Simulation summary

- Al4GeO7 (Pmn21): r2SCAN unit-cell volume 319.4 Å³, number of formula units Z 2
- BiS2 (C2/m): r2SCAN+D4 unit-cell volume (24 atoms) 581.5 Å³